Calculated properties

Compound, Space group, System, Method, Calculated energy gap [eV]
KCO2H, No. 63, -2% (100) biaxial strain, r2SCAN meta-GGA, 4.83
MgAl2Se2S2, No. 5, 1/1 SL, HSE06 hybrid DFT, 3.90